With rev-vdW-DF2, we obtain for zirconium tritelluride (P21/m) a cell volume (Z = 2) of 232.6 Å³.

With DFT-r2SCAN, we obtain for Ca3La3Rh3Pd2Pt (C2) a cell volume (24 atoms) of 561.0 Å³.

Calculations on AsCdO5Tl (C2/c) with DFT-r2SCAN yield a cell volume (32 atoms) of 447.0 Å³ and a volume per atom of 13.97 Å³.

Calculations on Ca2WTiO6 (calcium tungsten titanium oxide) (C2/m) with DFT-HSE06 yield a cell volume of 230.7 Å³ and a number of formula units Z of 2.

With PET-MAD-S 1.6 (machine-learned potential), we obtain for V2MoSi (vanadium molybdenum silicide) (Ama2) a cell volume of 213.7 Å³, a number of formula units Z of 4 and a volume per atom of 13.36 Å³.

Calculations on η-Ni3Ti (P63/mmc) with DFT-PBEsol yield a cell volume of 179.9 Å³ and a number of formula units Z of 4.

With DFT-PBEsol, we obtain for Ru3Zn2Si (ruthenium zinc silicide) (Cmmm) a cell volume of 154.9 Å³, a number of atoms in the cell of 12 and a volume per atom of 12.91 Å³.

With PET-OMAD-S (machine-learned potential), we obtain for CaBe2P2 (calcium beryllium phosphide) (P-3m1) a cell volume (5 atoms) of 78.06 Å³.

Calculations on PdNi2InSb (palladium nickel indium antimonide) (P3m1) with BEEF-vdW yield a cell volume of 86.04 Å³, a number of formula units Z of 1 and a volume per atom of 17.21 Å³.

With r2SCANh, we obtain for Ba2Sc2O5 (barium scandium oxide) (Ima2) a cell volume of 584.3 Å³ and a number of formula units Z of 4.

With DFT-r2SCAN, we obtain for BaPt2Zn3In6 (P6/mmm) a cell volume of 268.4 Å³ and a number of formula units Z of 1.

With DFT-HSE06, we obtain for NaCrTc2O6 (sodium chromium technetium oxide) (Cm) a cell volume (Z = 2) of 269.8 Å³.

Calculations on B3LiS5 (P1) with DFT-PBEsol yield a cell volume of 158.8 Å³ and a number of formula units Z of 1.

Calculations on GeMn2Se4 (I-42m) with MACE-MPA-0 (machine-learned potential) yield a cell volume of 368.5 Å³ and a number of atoms in the cell of 14.

Calculations on CuFeSiO4 (Pnma) with PBE+U yield a cell volume (28 atoms) of 317.8 Å³.

With EAM (force field), we obtain for the Ti-Ag compound Ti2Ag3 (Cmcm) a cell volume (Z = 4) of 352.3 Å³.

Calculations on Ruddlesden-Popper Ba2O4Ru with DFT-PBE yield a cell volume of 221.4 Å³, a number of formula units Z of 2 and a volume per atom of 15.81 Å³.

Calculations on ZrPdPb (P63/mmc) with r2SCANh yield a cell volume of 119.8 Å³ and a number of atoms in the cell of 6.

Calculations on NaTbO2 (sodium terbium oxide) (R-3m) with DFT-PBEsol yield a cell volume (hexagonal axes, 12 atoms) of 166.5 Å³.

Calculations on Ba2PtZnN (barium platinum zinc nitride) (P4/mmm) with BEEF-vdW yield a cell volume of 133.7 Å³ and a number of formula units Z of 1.

With DFT-PBEsol, we obtain for La2Si2Te (R-3m) a cell volume (hexagonal axes, Z = 3) of 381.8 Å³.

Calculations on Cu2Zr2O5 (copper zirconium oxide) (P-1) with DFT-r2SCAN yield a cell volume (Z = 8) of 833.8 Å³.

Calculations on the Co-Al compound Co2Al5 (C2/m) with DFT (LDA) yield a cell volume (14 atoms) of 184.4 Å³.

With DFT-PBEsol, we obtain for HfSiC2 (P-4m2) a cell volume of 52.01 Å³ and a number of formula units Z of 1.

Calculations on Ti3AlN (titanium aluminum nitride) (Pm-3m) with r2SCAN+rVV10 yield a cell volume of 69.10 Å³, a number of formula units Z of 1 and a volume per atom of 13.82 Å³.

Calculations on Na2Ag3O4 (sodium silver oxide) (C2/m) with DFT-r2SCAN yield a cell volume of 267.7 Å³ and a number of formula units Z of 2.

With rev-vdW-DF2, we obtain for C3GeSi3Sn (P3m1) a cell volume (Z = 2) of 227.8 Å³.

With DFT-r2SCAN, we obtain for H2Sr2Te (P-3m1) a cell volume (Z = 1) of 127.3 Å³ and a volume per atom of 25.47 Å³.

Calculations on PbZnS2 (lead zinc sulfide) (R-3m) with DFT-PBEsol yield a cell volume (hexagonal axes, 12 atoms) of 244.2 Å³ and a volume per atom of 20.35 Å³.

With LAK, we obtain for AlBN2 (R3m) a cell volume (hexagonal axes) of 99.53 Å³, a number of atoms in the cell of 12 and a volume per atom of 8.294 Å³.

With r2SCAN+D3(BJ), we obtain for Mg3Te2S (Cm) a cell volume of 708.2 Å³ and a number of formula units Z of 4.

With r2SCAN+D3(BJ), we obtain for strontium orthogermanate (P21/m) a cell volume (Z = 2) of 216.5 Å³.